Computed values

Calculations on Sb₂S [P2₁/m] with r2SCAN+rVV10 yield a volume of the conventional unit cell of 190.7 Å³ and a number of formula units Z of 2.
With DFT (r2SCAN), we obtain for MoIrCuAl₆ [I4mm] a volume of the conventional unit cell of 306.2 Å³ and a number of formula units Z of 2.